First-principles data

[r2SCAN] cobalt niobium silicide (Co₂NbSi) (No. 36): volume = 12.6 Å³/atom
[r2SCAN0] Sr₆SnSiNF (No. 216): volume = 27.3 Å³/atom
[r2SCAN] Cu₄SnGeS₂Te₄ (No. 25), 1 + 1 superlattice: volume = 24.7 Å³/atom
[HSE06] Mo-Cr compound Mo₃Cr (No. 71), +2% biaxial strain in the (001) plane: volume = 14.8 Å³/atom